Calculated properties

With GGA-PBEsol, we obtain for Ni$_{2}$Ti$_{2}$GeSi [No. 160] a stiffness matrix element C13 of 96.00 GPa, a stiffness matrix element C33 of 306.2 GPa, a stiffness matrix element C44 of 91.01 GPa, a Voigt-Reuss-Hill Poisson ratio ν$_{VRH}$ of 0.258, a longitudinal acoustic velocity (polycrystalline average) of 6.955 km/s and an aggregate shear-wave velocity V$_{S}$ of 3.974 km/s.
With r²SCAN, we obtain for TaPd [P4/mmm] a stiffness matrix element C13 of 155.7 GPa, a stiffness matrix element C33 of 356.3 GPa, a stiffness matrix element C44 of 120.2 GPa, a Voigt-Reuss-Hill Poisson ratio ν$_{VRH}$ of 0.343, a longitudinal acoustic velocity (polycrystalline average) of 4.684 km/s and an aggregate shear-wave velocity V$_{S}$ of 2.292 km/s.
With HSE06+D3(BJ), we obtain for VS$_{2}$H [No. 160] a stiffness matrix element C13 of 15.83 GPa, a stiffness matrix element C33 of 70.33 GPa, a stiffness matrix element C44 of 25.27 GPa and a Voigt-Reuss-Hill Poisson ratio ν$_{VRH}$ of 0.222.
Calculations on intermetallic WIr [No. 123] with GGA-PBEsol yield a stiffness matrix element C13 of 245.4 GPa, a stiffness matrix element C33 of 627.4 GPa, a stiffness matrix element C44 of 253.8 GPa, a Voigt-Reuss-Hill Poisson ratio ν$_{VRH}$ of 0.261, a longitudinal acoustic velocity (polycrystalline average) of 5.530 km/s and an aggregate shear-wave velocity V$_{S}$ of 3.145 km/s.
Calculations on the strontium calcium selenide Sr$_{2}$CaSe$_{3}$ [No. 164] with GGA-PBEsol yield a stiffness matrix element C13 of 32.08 GPa, a stiffness matrix element C33 of 78.39 GPa, a stiffness matrix element C44 of 38.88 GPa, a Voigt-Reuss-Hill Poisson ratio ν$_{VRH}$ of 0.235, a longitudinal acoustic velocity (polycrystalline average) of 4.466 km/s and an aggregate shear-wave velocity V$_{S}$ of 2.630 km/s.
Calculations on BaCuZn2 [R3m] with GGA-PBEsol yield a stiffness matrix element C13 of 20.61 GPa, a stiffness matrix element C33 of 70.74 GPa, a stiffness matrix element C44 of 5.33 GPa, a direction-averaged ω$_{p}$ of 5.075 eV, a ħω_p,ab of 5.769 eV and a c-axis unscreened plasma energy of 3.275 eV.
Calculations on the rubidium silver cobalt chloride Rb$_{2}$AgCoCl$_{6}$ [No. 164] with GGA-PBEsol yield a stiffness matrix element C13 of 2.02 GPa, a stiffness matrix element C33 of 31.51 GPa, a stiffness matrix element C44 of 2.22 GPa and a Voigt-Reuss-Hill Poisson ratio ν$_{VRH}$ of 0.294.
With GGA-PBEsol, we obtain for the barium palladium phosphide BaPdP [No. 187] a stiffness matrix element C13 of 41.16 GPa, a stiffness matrix element C33 of 111.9 GPa, a stiffness matrix element C44 of 28.45 GPa, a direction-averaged ω$_{p}$ of 4.423 eV, a ħω_p,ab of 5.356 eV and a c-axis unscreened plasma energy of 1.155 eV.
With GGA-PBEsol, we obtain for intermetallic Mn$_{7}$Al$_{2}$ [No. 164] (remark: doubtful) a stiffness matrix element C13 of 92.97 GPa, a stiffness matrix element C33 of 388.1 GPa, a stiffness matrix element C44 of 99.45 GPa, a maximum local spin moment of 2.194 Bohr magnetons, a Voigt-Reuss-Hill Poisson ratio ν$_{VRH}$ of 0.252 and a longitudinal acoustic velocity (polycrystalline average) of 6.698 km/s.
With optPBE-vdW, we obtain for CsMg4PAs2 [P4/mmm] a stiffness matrix element C13 of 11.28 GPa, a stiffness matrix element C33 of 43.42 GPa, a stiffness matrix element C44 of 12.48 GPa, a Voigt-Reuss-Hill Poisson ratio ν$_{VRH}$ of 0.220, a longitudinal acoustic velocity (polycrystalline average) of 4.224 km/s and an aggregate shear-wave velocity V$_{S}$ of 2.531 km/s.
With GGA-PBEsol, we obtain for the barium titanium phosphide BaTiP$_{2}$ [No. 166] (at the lattice parameters of BaHfP$_{2}$) a stiffness matrix element C13 of 36.75 GPa, a stiffness matrix element C33 of 117.9 GPa, a stiffness matrix element C44 of 44.42 GPa, a Voigt-Reuss-Hill Poisson ratio ν$_{VRH}$ of 0.239, a longitudinal acoustic velocity (polycrystalline average) of 4.825 km/s and an aggregate shear-wave velocity V$_{S}$ of 2.825 km/s.
Calculations on ScKTe2 [P-3m1] with vdW-DF2 yield a stiffness matrix element C13 of 13.13 GPa, a stiffness matrix element C33 of 53.74 GPa, a stiffness matrix element C44 of 15.42 GPa, a Voigt-Reuss-Hill Poisson ratio ν$_{VRH}$ of 0.243, a longitudinal acoustic velocity (polycrystalline average) of 3.600 km/s and an aggregate shear-wave velocity V$_{S}$ of 2.097 km/s.
With WC, we obtain for the calcium silver selenide CaAgSe$_{2}$ [No. 123] a stiffness matrix element C13 of 20.95 GPa, a stiffness matrix element C33 of 154.0 GPa, a stiffness matrix element C44 of 6.57 GPa and a Voigt-Reuss-Hill Poisson ratio ν$_{VRH}$ of 0.349.
Calculations on intermetallic ZrGa$_{2}$Al [No. 119] with GGA-PBEsol yield a stiffness matrix element C13 of 47.99 GPa, a stiffness matrix element C33 of 210.3 GPa, a stiffness matrix element C44 of 86.14 GPa, a direction-averaged ω$_{p}$ of 4.885 eV, a ħω_p,ab of 5.050 eV and a c-axis unscreened plasma energy of 4.536 eV.
With GGA-PBEsol, we obtain for the titanium platinum oxide TiPtO$_{4}$ [No. 109] a stiffness matrix element C13 of 204.6 GPa, a stiffness matrix element C33 of 411.1 GPa, a stiffness matrix element C44 of 96.51 GPa, a Voigt-Reuss-Hill Poisson ratio ν$_{VRH}$ of 0.350, a longitudinal acoustic velocity (polycrystalline average) of 6.629 km/s and an aggregate shear-wave velocity V$_{S}$ of 3.182 km/s.
With LDA, we obtain for ordered Mg$_{0.5}$Hg$_{0.5}$S [No. 156] a stiffness matrix element C13 of 50.30 GPa, a stiffness matrix element C33 of 91.48 GPa, a stiffness matrix element C44 of 11.68 GPa, a Voigt-Reuss-Hill Poisson ratio ν$_{VRH}$ of 0.401, a longitudinal acoustic velocity (polycrystalline average) of 4.012 km/s and an aggregate shear-wave velocity V$_{S}$ of 1.629 km/s.
Calculations on ordered YTe$_{0.5}$S$_{0.5}$ [No. 160] with r²SCAN yield a stiffness matrix element C13 of 56.37 GPa, a stiffness matrix element C33 of 145.0 GPa, a stiffness matrix element C44 of 62.12 GPa, a Voigt-Reuss-Hill Poisson ratio ν$_{VRH}$ of 0.244, a longitudinal acoustic velocity (polycrystalline average) of 5.081 km/s and an aggregate shear-wave velocity V$_{S}$ of 2.956 km/s.
Calculations on Ca$_{3}$SeC$_{3}$ [No. 187] with GGA-PBEsol yield a stiffness matrix element C13 of 21.61 GPa, a stiffness matrix element C33 of 132.0 GPa, a stiffness matrix element C44 of 27.39 GPa, a Voigt-Reuss-Hill Poisson ratio ν$_{VRH}$ of 0.290, a longitudinal acoustic velocity (polycrystalline average) of 5.896 km/s and an aggregate shear-wave velocity V$_{S}$ of 3.204 km/s.